## TlAlC2O6 (R-3, #148)
DFT (r2SCAN) results
unit cell volume (hexagonal axes): 364.2 Å³
number of atoms in the cell: 30
volume per atom: 12.14 Å³

## Sc2Rb2F4Br3Cl (I4mm, #107)
DFT (LDA) results
unit cell volume: 556.9 Å³
number of formula units Z: 2
volume per atom: 23.21 Å³

## SrAs (Immm, #71)
DFT (r2SCAN) results
unit cell volume (8 atoms): 262.2 Å³

## Zr2O (P-3m1, #164)
DFT (r2SCAN) results
unit cell volume (3 atoms): 48.28 Å³

## FeScH4 (Cmcm, #63)
DFT (r2SCAN) results
unit cell volume: 170.2 Å³
number of atoms in the cell: 24
volume per atom: 7.090 Å³

## Cd4PbTe5 (Imm2, #44)
DFT (r2SCAN) results
unit cell volume: 750.5 Å³
number of formula units Z: 2

## Ta2CrSe2S4 (R3m, #160)
r2SCAN+rVV10 results
unit cell volume (hexagonal axes): 537.3 Å³
number of formula units Z: 3

## AlZnCuAu (F-43m, #216)
DFT (r2SCAN) results
unit cell volume (Z = 4): 228.8 Å³
volume per atom: 14.30 Å³